Computed values

C10H24Cl3CuN (space group P-1); r2SCAN+rVV10; magnetisation 0.033 T